Calculated properties

Q: What does strained cells' levels (r2SCAN, without spin-orbit coupling) give for defect chalcopyrite ZnIn2Se4 (temperature: 300, bands: hse06, carriers: holes, doping: 19)?
A: The DP constant for holes is 1.7 eV.

Task: estimate the DFT-r2SCAN result for PdGeS3 (space group Pmma, No. 51) (temperature: 300, carriers: holes, doping: 19).
Answer: DP constant for holes 2.8 eV and electronic contribution to the dielectric constant as entered in AMSET 7.5

Task: estimate the DFT-r2SCAN result for PbGeTe2 (space group R3m, No. 160) (temperature: 300, carriers: holes, doping: 19).
Answer: DP constant for holes 2.9 eV and electronic contribution to the dielectric constant as entered in AMSET 29.2